HSE06 run on ZrHf2Se6 (P-31m, #162) finished: calculated bandgap = 1.14 eV